{"formula": "Cs2NiTeO6", "sg": "P-3m1", "case": "on the lattice of Cs2PdTeO6", "xc": "r2SCAN-L", "calculated smallest direct gap [eV]": 1.405}
{"formula": "MgGe2O5", "sg": "P-1", "xc": "evGW0@r2SCAN", "calculated smallest direct gap [eV]": 5.611}